Calculations on I-42d ZnGeAs2(100) covered by P-4m2 Si3Ge(110) [diamond structure (100)], coincidence cell 2 with HSE06 (remark: not checked against measurements) yield a VBM of Si3Ge relative to ZnGeAs2 of -0.37 eV and a CBM of Si3Ge relative to ZnGeAs2 of -0.57 eV.